formula; space group; theory; remark; result
In2Ti2VS6; P-31m; r2SCAN meta-GGA; -; cell volume V (Z = 1) 237.7 Å³
HfZr3N4; Cmmm; DFT (PBEsol); -; cell volume V (16 atoms) 187.1 Å³
LiOH; P1; r2SCAN meta-GGA; -; "cell volume V 69.57 Å³; number of formula units Z 3; volume per atom 7.730 Å³"
Al4AsSb3; Amm2; PET-MAD-S 1.6 (machine-learned potential); -; "cell volume V 445.3 Å³; number of formula units Z 2; volume per atom 27.83 Å³"
FePt2; I41/amd; MACE-MPA-0 (machine-learned potential); not the ground state; cell volume V (Z = 8) 352.5 Å³
Tl2CdZnF6; Fm-3m; MS2; -; "cell volume V 618.0 Å³; number of formula units Z 4"
LuMgAl; Imma; DFT (PBE); -; "cell volume V (12 atoms) 262.0 Å³; volume per atom 21.83 Å³"
Ac2Rh2I; P-6m2; r2SCAN+rVV10; -; "cell volume V 152.3 Å³; number of atoms in the cell 5"
LaAlO3; Imma; rSCAN; -; "cell volume V (Z = 4) 216.7 Å³; volume per atom 10.84 Å³"
Ag7AuAl2Sb; Cm; SOGGA11; -; "cell volume V 413.9 Å³; number of atoms in the cell 22"
A15 Cr3Ge; -; r2SCAN meta-GGA; -; "cell volume V 93.99 Å³; number of atoms in the cell 8"
La2Pd2PAsO2; P4mm; DFT (PBEsol); -; "cell volume V 141.6 Å³; number of formula units Z 1"
Pb3O2(CO3); Pna21; r2SCAN+rVV10; -; cell volume V (Z = 8) 1143 Å³
Al2AsSb; Pmn21; r2SCAN meta-GGA; -; cell volume V (8 atoms) 208.0 Å³
YMnAsO; I4mm; r2SCAN+rVV10; -; cell volume V (Z = 8) 576.0 Å³
ZrTiS4Br3Cl; P1; rVV10; -; "cell volume V (10 atoms) 249.4 Å³; volume per atom 24.94 Å³"